* WO(P2O7) (C2/m), Va_O center, Wyckoff 8j, x = 0.11, y = 0.26, z = 0.11: HSE06 (remark: further charges may be stable) transition level above valence band (+2/+1) 2.64 eV, transition level below conduction band (+2/+1) 0.96 eV
* Sr3Cr2O6 (I4/mmm), at a temperature of 300 K: r2SCAN+U median free path (heat carriers) 19 nm, median speed (heat carriers) 3.2 km/s, median lifetime (heat carriers) 5.9 ps